First-principles data

formula & space group & lab value & functional & heat capacity at constant pressure at 300 K (r2SCAN) [J/(mol K)] \\
\hline
rock salt zirconium(III) nitride (ZrN) & #225 & heat capacity = 40.44 J/(mol K) (298.15 K) & r2SCAN, quasi-harmonic to first order, at constant pressure, with the electrons' part, if any & 40.8 \\
Gd2Ni7 & R-3m & - & r2SCAN, quasi-harmonic to first order, at constant pressure, with the electrons' part, if any & 220.5 \\